Computed values

| compound | space group | functional | result |
|---|---|---|---|
| BaMgMnS3 | Cmcm | DFT (r2SCAN) | Ba-projected ⟨ω_ph⟩ 81 cm-1; Mg-projected ⟨ω_ph⟩ 196 cm-1; Mn-projected ⟨ω_ph⟩ 182 cm-1; S-projected ⟨ω_ph⟩ 215 cm-1 |
| hexagonal BeO(10-10) deposited on cubic PbS(100) | - | r²SCAN+rVV10 | work of separation W_sep 0.78 J/m²; shortest interatomic distance across the interface 2.43 angstrom; interface dipole potential 0.39 eV |
| Y3Ru2Ga9 | Immm | DFT (r2SCAN) | Y 4d contribution to N(E_F) in states per eV per Y atom 0.29; Ru 4d contribution to N(E_F) in states per eV per Ru atom 0.81; Ga 4s contribution to N(E_F) in states per eV per Ga atom 0.019; Ga 4p contribution to N(E_F) in states per eV per Ga atom 0.17 |
| Sn5AsTe4 | I4 | r²SCAN+rVV10 | density of states at the Fermi energy 0.35 per eV per atom |